compound	symmetry	functional	volume [Å³ per atom]
KNaAl2Se4	C2	r2SCAN+rVV10	27